[DFT (r2SCAN)] Au5Cu4Ga [P4/mmm, tetragonal]: mean interband ε″ (800–2500 nm) = 23
[DFT (r2SCAN)] Au4Ge [Cmmm, orthorhombic]: real part of the dielectric function at 633 nm = -11, Im(ε) at 633 nm = 10